Computed values

Task: estimate the r²SCAN result for CaHF (F-43m).
Answer: unit-cell volume (12 atoms) 160.6 Å³

Task: estimate the EAM (force field) result for TiTa (Cmmm, no. 65).
Answer: unit cell volume (4 atoms) 71.46 Å³

Q: What does GGA-PBEsol give for YRu2P2 (I4/mmm, no. 139)?
A: The volume of the conventional unit cell is 152.5 Å³ and the number of atoms in the cell is 10.

Task: estimate the r²SCAN+rVV10 result for barium indium tantalate (Ba2InTaO6) (P4/mmm, no. 123).
Answer: cell volume 142.8 Å³ and number of formula units Z 1

Q: What does GGA-PBEsol give for In2Ga5As6Sb (R3m, no. 160)?
A: The volume of the conventional unit cell (hexagonal axes) is 1055 Å³, the number of formula units Z is 3 and the volume per atom is 25.11 Å³.

Q: What does r²SCAN give for CrB-type YGe?
A: The cell volume V is 181.8 Å³ and the number of atoms in the cell is 8.

Q: What does r²SCAN+rVV10 give for MnVO3-I?
A: The unit-cell volume is 102.6 Å³ and the number of formula units Z is 2.

Q: What does LDA give for Sr2SBr2 (R-3m, no. 166)?
A: The unit-cell volume (hexagonal axes, Z = 3) is 443.4 Å³ and the volume per atom is 29.56 Å³.

Task: estimate the r²SCAN result for SrY5As4 (R-3m, no. 166).
Answer: cell volume (hexagonal axes) 878.4 Å³ and number of formula units Z 3

Task: estimate the r²SCAN result for InBi (P4/nmm).
Answer: cell volume (Z = 2) 126.0 Å³

Task: estimate the CHGNet 0.3.0 (machine-learned potential) result for CaYB2S6 (R-3, no. 148).
Answer: volume of the unit cell (hexagonal axes) 687.0 Å³ and number of atoms in the cell 30

Task: estimate the AM05 result for Li3Ag3Sb2O8 (R3, no. 146).
Answer: cell volume (hexagonal axes) 643.5 Å³ and number of formula units Z 3

Q: What does GGA-PBEsol give for InGa2SbAs2 (Cm, no. 8)?
A: The volume of the unit cell (Z = 2) is 316.4 Å³ and the volume per atom is 26.36 Å³.

Q: What does r²SCAN give for ZrWO5 (P21/c, no. 14)?
A: The cell volume (28 atoms) is 360.4 Å³.

Task: estimate the GGA-PBEsol result for Pb2SnTiO6 (I4mm).
Answer: cell volume (20 atoms) 258.7 Å³

Q: What does GGA-PBEsol give for PbCdSSe (P3m1)?
A: The cell volume V is 110.0 Å³, the number of atoms in the cell is 4 and the volume per atom is 27.50 Å³.

Task: estimate the HISS+SOC result for TiTaNi2Si2 (Amm2, no. 38).
Answer: volume of the conventional unit cell 159.5 Å³, number of formula units Z 2 and volume per atom 13.29 Å³

Q: What does r²SCAN+D3(BJ) give for PbSiC (Imm2, no. 44)?
A: The conventional cell volume (12 atoms) is 226.2 Å³.

Task: estimate the r²SCAN+U result for iron(IV) fluoride (FeF4) (P-421m, no. 113).
Answer: cell volume (Z = 2) 123.8 Å³

Q: What does MACE-MPA-0 (machine-learned potential) give for MgSc3In2 (P4/mmm, no. 123)?
A: The unit-cell volume (Z = 1) is 136.9 Å³.

Task: estimate the r²SCAN result for Zr2RhGe (Pmc21).
Answer: cell volume V 150.2 Å³, number of atoms in the cell 8 and volume per atom 18.77 Å³

Q: What does r²SCAN give for hafnium silicon selenide (HfSiSe) (P4/nmm, no. 129)?
A: The unit cell volume is 108.3 Å³, the number of formula units Z is 2 and the volume per atom is 18.05 Å³.

Task: estimate the GGA-PBE result for ordered W0.25Mo0.75 (Cmmm, no. 65).
Answer: unit-cell volume (8 atoms) 126.7 Å³ and volume per atom 15.84 Å³

Q: What does GGA-PBEsol give for tantalum(V) oxide (Ta2O5) (C2/m, no. 12)?
A: The unit-cell volume is 1011 Å³ and the number of atoms in the cell is 56.

Q: What does optB88-vdW give for zinc telluride (ZnTe) (F-43m, no. 216)?
A: The unit cell volume (Z = 4) is 243.1 Å³ and the volume per atom is 30.38 Å³.

Task: estimate the MACE-MPA-0 (machine-learned potential) result for Ba2SnPbO6 (R3, no. 146).
Answer: cell volume (hexagonal axes, 30 atoms) 527.3 Å³

Q: What does PET-MAD-S 1.6 (machine-learned potential) give for K4Sb3 (Cmcm, no. 63)?
A: The cell volume V is 1121 Å³, the number of atoms in the cell is 28 and the volume per atom is 40.03 Å³.

Task: estimate the rVV10 result for InAl3Te4 (P63mc, no. 186).
Answer: cell volume 531.4 Å³ and number of formula units Z 2

Q: What does LDA give for KNaCdS2 (P2/c, no. 13)?
A: The conventional cell volume (10 atoms) is 297.7 Å³.

Q: What does rSCAN give for BeZnS2 (P-4m2, no. 115)?
A: The unit cell volume is 67.27 Å³, the number of atoms in the cell is 4 and the volume per atom is 16.82 Å³.

Task: estimate the r²SCAN result for Al2Si2Te7 (C2, no. 5).
Answer: unit cell volume 740.5 Å³ and number of atoms in the cell 22

Task: estimate the GGA-PBEsol result for ordered Ta0.5Nb0.5N (P-6, no. 174).
Answer: unit-cell volume 134.6 Å³ and number of atoms in the cell 12